Calculated properties

- barium arsenate (R-3m, #166): r2SCAN unit cell volume (hexagonal axes, Z = 3) 616.6 Å³
- Ru2InYO7 (Imma, #74): r²SCAN+rVV10 (remark: not the ground state) cell volume V 507.5 Å³, number of formula units Z 4
- CuAuSrGe2 (I-4m2, #119): PET-OMat-S (machine-learned potential) unit cell volume 205.6 Å³, number of atoms in the cell 10
- Se (P3121): PBE+D3(BJ) cell volume V (3 atoms) 73.33 Å³, volume per atom 24.44 Å³
- ordered CdGeSb1.5P0.5 (C2, #5): PET-MAD-S 1.6 (machine-learned potential) conventional cell volume 463.3 Å³, number of atoms in the cell 16
- Si2O3(SO4) (I-4c2): HSE06 cell volume 1300 Å³, number of formula units Z 8
- Y2S2Se (C2/m, #12): r2SCAN unit cell volume 541.1 Å³, number of atoms in the cell 20, volume per atom 27.06 Å³
- LaPtBiO (P4/nmm): r2SCAN volume of the unit cell (Z = 2) 170.1 Å³